## Zr$_{8}$ZnN$_{4}$ (I4/m, no. 87)
r²SCAN results
energy above the hull (EAH): 75 meV atom⁻¹
cohesion energy: 6.34 eV per atom
total density of states (TDOS) at E$_{F}$: 0.59 per eV per atom
unrenormalized Sommerfeld coefficient γ$_{0}$: 18.1 mJ/(mol K²)
mass density: 6.71 g/cc

## Sb$_{17}$S$_{27}$ (P1, no. 1)
r2SCAN+rVV10 results
energy above the hull (EAH): 68 meV atom⁻¹
cohesion energy: 3.21 eV per atom
total density of states (TDOS) at E$_{F}$: 0.16 per eV per atom
unrenormalized Sommerfeld coefficient γ$_{0}$: 16.3 mJ/(mol K²)
mass density: 4.37 g/cc
heat of formation with spin-orbit effects included: -0.230 eV per atom